DFT results

We ran r2SCAN+rVV10 on Pr$_{2}$Ni$_{2}$I in Cmcm, #63 and found that its Pr 5d PDOS at E$_{F}$ (states/eV/Pr atom) is 0.54, its Ni 3d PDOS at E$_{F}$ (states/eV/Ni atom) is 0.85 and its I 5p PDOS at E$_{F}$ (states/eV/I atom) is 0.032.